When cryolite-type CuF<sub>6</sub>Na<sub>3</sub> is calculated with r2SCAN+rVV10, the unit cell volume is 234.6 Å³ and the number of atoms in the cell is 20.
We ran DFT (LDA) on ordered TlGeCl<sub>1.5</sub>Br<sub>1.5</sub> in P-4m2, no. 115 and found that its unit cell volume (10 atoms) is 279.4 Å³.
When VGe2 in Fddd is calculated with DFT-r2SCAN, the unit cell volume is 753.8 Å³ and the number of formula units Z is 16.
When Tl3Y(PO4)2 in P-3m1 is calculated with DFT-r2SCAN, the unit cell volume (Z = 1) is 226.5 Å³.